Crystal	Space group	Theory	Result
Sb2SiTi6	#189	r²SCAN	principal EFG component Vzz at the Si site -2.40 ×10²¹ V/m²; electric field gradient asymmetry η at the silicon nucleus 0.00; principal EFG component Vzz at the Sb site 4.27 ×10²¹ V/m²; electric field gradient asymmetry η at the antimony nucleus 0.00; Sb NQCC (absolute value) 56.0 MHz; highest ν_NQR(Sb) 16.8 MHz
Cl4F2K2V	#12	r2SCAN+U+rVV10	principal EFG component Vzz at the K site 0.55 ×10²¹ V/m²; electric field gradient asymmetry η at the potassium nucleus 0.11; K NQCC (absolute value) 0.799 MHz; highest ν_NQR(K) 0.400 MHz; principal EFG component Vzz at the V site 0.181 ×10²¹ V/m²; electric field gradient asymmetry η at the vanadium nucleus 0.97
intermetallic ZnGa2Sn	#63	r²SCAN	principal EFG component Vzz at the Zn site 1.24 ×10²¹ V/m²; electric field gradient asymmetry η at the zinc nucleus 0.47; Zn NQCC (absolute value) 3.66 MHz; highest ν_NQR(Zn) 1.06 MHz; principal EFG component Vzz at the Ga site -2.99 ×10²¹ V/m²; electric field gradient asymmetry η at the gallium nucleus 0.41
calcium gallium oxide Ca3Ga2O6	#139	r²SCAN	principal EFG component Vzz at the Ga site 2.63 ×10²¹ V/m²; electric field gradient asymmetry η at the gallium nucleus 0.00; Ga NQCC (absolute value) 10.9 MHz; highest ν_NQR(Ga) 5.43 MHz
C26H24N2O4	P-1	r2SCAN+rVV10	principal EFG component Vzz at the N site -7.50 ×10²¹ V/m²; electric field gradient asymmetry η at the nitrogen nucleus 0.16; N NQCC (absolute value) 3.71 MHz; highest ν_NQR(N) 2.93 MHz
AsGeHf2	#123	r²SCAN	principal EFG component Vzz at the Ge site 0.34 ×10²¹ V/m²; electric field gradient asymmetry η at the germanium nucleus 0.00; Ge NQCC (absolute value) 1.61 MHz; highest ν_NQR(Ge) 0.268 MHz; principal EFG component Vzz at the As site -0.48 ×10²¹ V/m²; electric field gradient asymmetry η at the arsenic nucleus 0.00
cesium rubidium tantalum telluride Cs2RbTaTe4	#121	r2SCAN+rVV10	principal EFG component Vzz at the Te site 3.28 ×10²¹ V/m²; electric field gradient asymmetry η at the tellurium nucleus 0.19
SrMn4S8	R-3m	r²SCAN	principal EFG component Vzz at the Sr site -8.39 ×10²¹ V/m²; electric field gradient asymmetry η at the strontium nucleus 0.00; Sr NQCC (absolute value) 61.9 MHz; highest ν_NQR(Sr) 10.3 MHz
intermetallic Mg2Pd4Cu3	#12	r²SCAN	principal EFG component Vzz at the Mg site 0.50 ×10²¹ V/m²; electric field gradient asymmetry η at the magnesium nucleus 0.50; Mg NQCC (absolute value) 2.39 MHz; highest ν_NQR(Mg) 0.686 MHz
barium yttrium oxide Ba5YO6	#12	r²SCAN	principal EFG component Vzz at the Y site 1.81 ×10²¹ V/m²; electric field gradient asymmetry η at the yttrium nucleus 0.31
SrRuO3 (monostrontium ruthenate)	#11	r²SCAN	principal EFG component Vzz at the Sr site -5.60 ×10²¹ V/m²; electric field gradient asymmetry η at the strontium nucleus 0.16; Sr NQCC (absolute value) 41.3 MHz; highest ν_NQR(Sr) 6.87 MHz; principal EFG component Vzz at the Ru site 4.27 ×10²¹ V/m²; electric field gradient asymmetry η at the ruthenium nucleus 0.24
INiO6Rb	#149	r²SCAN	principal EFG component Vzz at the Rb site -8.69 ×10²¹ V/m²; electric field gradient asymmetry η at the rubidium nucleus 0.00; Rb NQCC (absolute value) 28.0 MHz; highest ν_NQR(Rb) 14.0 MHz; principal EFG component Vzz at the Ni site 1.64 ×10²¹ V/m²; electric field gradient asymmetry η at the nickel nucleus 0.00
MoFeNi2	I4/mmm	r²SCAN	principal EFG component Vzz at the Ni site -1.09 ×10²¹ V/m²; electric field gradient asymmetry η at the nickel nucleus 0.00; Ni NQCC (absolute value) 4.27 MHz; highest ν_NQR(Ni) 2.13 MHz
Cs2RbTlBr6	P21/c	r2SCAN+rVV10	principal EFG component Vzz at the Cs site -3.20 ×10²¹ V/m²; electric field gradient asymmetry η at the cesium nucleus 0.47; Cs NQCC (absolute value) 0.265 MHz; highest ν_NQR(Cs) 0.056 MHz; principal EFG component Vzz at the Rb site -1.39 ×10²¹ V/m²; electric field gradient asymmetry η at the rubidium nucleus 0.84
AgO5PaSi	#15	r²SCAN	principal EFG component Vzz at the Ag site -12.8 ×10²¹ V/m²; electric field gradient asymmetry η at the silver nucleus 0.73; principal EFG component Vzz at the Pa site 23.5 ×10²¹ V/m²; electric field gradient asymmetry η at the protactinium nucleus 0.27; principal EFG component Vzz at the Si site 0.68 ×10²¹ V/m²; electric field gradient asymmetry η at the silicon nucleus 0.94
BaCuMgSe3	Cmcm	r²SCAN	principal EFG component Vzz at the Ba site -1.35 ×10²¹ V/m²; electric field gradient asymmetry η at the barium nucleus 0.29; Ba NQCC (absolute value) 7.70 MHz; highest ν_NQR(Ba) 3.90 MHz; principal EFG component Vzz at the Cu site 1.50 ×10²¹ V/m²; electric field gradient asymmetry η at the copper nucleus 0.88
schuetteite (trimercury dioxide sulfate)	#152	r2SCAN+rVV10	principal EFG component Vzz at the S site -0.67 ×10²¹ V/m²; electric field gradient asymmetry η at the sulfur nucleus 0.83; S NQCC (absolute value) 1.13 MHz; highest ν_NQR(S) 0.624 MHz
thulium platinum silicide TmPtSi	#62	r²SCAN	principal EFG component Vzz at the Si site 2.57 ×10²¹ V/m²; electric field gradient asymmetry η at the silicon nucleus 0.16
Zr10Al3Sb3	P-62m	r²SCAN	principal EFG component Vzz at the Al site 2.11 ×10²¹ V/m²; electric field gradient asymmetry η at the aluminum nucleus 0.75; Al NQCC (absolute value) 7.46 MHz; highest ν_NQR(Al) 2.06 MHz; principal EFG component Vzz at the Sb site 10.5 ×10²¹ V/m²; electric field gradient asymmetry η at the antimony nucleus 0.93
KN3O4 (KDN)	#14	r²SCAN	principal EFG component Vzz at the K site -0.78 ×10²¹ V/m²; electric field gradient asymmetry η at the potassium nucleus 0.41; K NQCC (absolute value) 1.13 MHz; highest ν_NQR(K) 0.581 MHz
Hf2InN	P63/mmc	r²SCAN	principal EFG component Vzz at the Hf site 8.85 ×10²¹ V/m²; electric field gradient asymmetry η at the hafnium nucleus 0.00; Hf NQCC (absolute value) 721 MHz; highest ν_NQR(Hf) 155 MHz; principal EFG component Vzz at the In site -21.8 ×10²¹ V/m²; electric field gradient asymmetry η at the indium nucleus 0.00
intermetallic Sr3PdAg2	#62	r²SCAN	principal EFG component Vzz at the Pd site 6.33 ×10²¹ V/m²; electric field gradient asymmetry η at the palladium nucleus 0.40; Pd NQCC (absolute value) 101 MHz; highest ν_NQR(Pd) 29.4 MHz
Ti2O	Cmcm	r²SCAN	principal EFG component Vzz at the O site -0.76 ×10²¹ V/m²; electric field gradient asymmetry η at the oxygen nucleus 0.82; O NQCC (absolute value) 0.470 MHz; highest ν_NQR(O) 0.128 MHz
Ba3Yb2O5Cl2	I4/mmm	r²SCAN	principal EFG component Vzz at the Cl site 1.22 ×10²¹ V/m²; electric field gradient asymmetry η at the chlorine nucleus 0.00; Cl NQCC (absolute value) 2.42 MHz; highest ν_NQR(Cl) 1.21 MHz
intermetallic SrCu2In	#166	r²SCAN	principal EFG component Vzz at the Sr site -5.82 ×10²¹ V/m²; electric field gradient asymmetry η at the strontium nucleus 0.00; Sr NQCC (absolute value) 42.9 MHz; highest ν_NQR(Sr) 7.15 MHz; principal EFG component Vzz at the Cu site 5.84 ×10²¹ V/m²; electric field gradient asymmetry η at the copper nucleus 0.00
lithium thallium uranium bromide LiTlUBr6	#163	r2SCAN+U	principal EFG component Vzz at the Br site 8.75 ×10²¹ V/m²; electric field gradient asymmetry η at the bromine nucleus 0.86; Br NQCC (absolute value) 65.3 MHz; highest ν_NQR(Br) 36.5 MHz
Y5Ga2Al	I4/mcm	r²SCAN	principal EFG component Vzz at the Ga site 4.28 ×10²¹ V/m²; electric field gradient asymmetry η at the gallium nucleus 0.59; Ga NQCC (absolute value) 17.7 MHz; highest ν_NQR(Ga) 9.35 MHz
K4ReO5	I4	r²SCAN	principal EFG component Vzz at the K site -3.27 ×10²¹ V/m²; electric field gradient asymmetry η at the potassium nucleus 0.50; K NQCC (absolute value) 4.76 MHz; highest ν_NQR(K) 2.48 MHz; principal EFG component Vzz at the Re site 70.7 ×10²¹ V/m²; electric field gradient asymmetry η at the rhenium nucleus 0.00
RbPu3F10	C2/m	r2SCAN+U	principal EFG component Vzz at the Rb site -0.135 ×10²¹ V/m²; electric field gradient asymmetry η at the rubidium nucleus 0.64; Rb NQCC (absolute value) 0.437 MHz; highest ν_NQR(Rb) 0.233 MHz
AgAsCoO4	#82	r2SCAN+U	principal EFG component Vzz at the Ag site 7.57 ×10²¹ V/m²; electric field gradient asymmetry η at the silver nucleus 0.00; principal EFG component Vzz at the Co site 3.98 ×10²¹ V/m²; electric field gradient asymmetry η at the cobalt nucleus 0.00; Co NQCC (absolute value) 40.4 MHz; highest ν_NQR(Co) 8.66 MHz
hafnium platinum phosphide Hf2PtP2	#194	r²SCAN	principal EFG component Vzz at the Hf site -1.54 ×10²¹ V/m²; electric field gradient asymmetry η at the hafnium nucleus 0.00; Hf NQCC (absolute value) 126 MHz; highest ν_NQR(Hf) 26.9 MHz
intermetallic VCr2	#63	r²SCAN	principal EFG component Vzz at the V site 0.61 ×10²¹ V/m²; electric field gradient asymmetry η at the vanadium nucleus 0.79; V NQCC (absolute value) 0.763 MHz; highest ν_NQR(V) 0.153 MHz